Simulation summary

Ba1 Ga2 Ge1 S6 in C2/c by r2SCAN+rVV10 → cell volume V (Z = 4) 1020 Å³, volume per atom 25.51 Å³
intermetallic Ni<sub>2</sub>PdAl<sub>2</sub> in P4/mbm by r²SCAN → cell volume V 126.0 Å³, number of atoms in the cell 10
lanthanum rhodium hydride LaRh<sub>4</sub>H<sub>6</sub> in P-6m2 by r²SCAN → cell volume V (11 atoms) 110.4 Å³
rubidium lithium cadmium sulfide RbLiCdS<sub>2</sub> in F222 by PET-MAD-S 1.6 (machine-learned potential) → cell volume V (Z = 4) 488.7 Å³
Ge1 H2 O4 Sr1 in I-42d by SevenNet-l3i5 (machine-learned potential) → cell volume V 374.7 Å³, number of atoms in the cell 32
ruthenium iridium vanadium oxide RuIr<sub>2</sub>VO<sub>8</sub> in Cmm2 by GGA-PBEsol → cell volume V (Z = 2) 247.6 Å³
strontium calcium titanium oxide SrCaTi<sub>2</sub>O<sub>6</sub> in I-42m by rigid-ion Morse (force field) → cell volume V 234.0 Å³, number of formula units Z 2
LaAgZn2 in Fm-3m by HSE → cell volume V 338.4 Å³, number of atoms in the cell 16